1. orthorhombic Mg₂CoV₂O₈ (Cmce), absolute temperature 300 K: r2SCAN+U ω at 50% κph accumulation 78 1/cm, ω at 90% κph accumulation 199 1/cm
2. Ti3AlC2 (P63/mmc), at 600 K: r2SCAN meta-GGA ω at 50% κph accumulation 193 1/cm, ω at 90% κph accumulation 275 1/cm